First-principles data

* Cr2NbS6 (C2/m): hybrid DFT (HSE06) (remark: another spin order may be lower) total magnetic moment 5.13 μB per formula unit
* Ru2Mn2ScLuSi4 (C222): MS1 (remark: another spin order may be lower) total magnetic moment 5.54 μB per formula unit
* MnP4 (C2/c): DFT (r2SCAN) (remark: the magnetic order is undecided) total magnetic moment 0.00 μB per formula unit
* NiPd2Co (Cm): DFT-PBEsol (remark: another spin order may be lower) total magnetic moment 3.21 μB per formula unit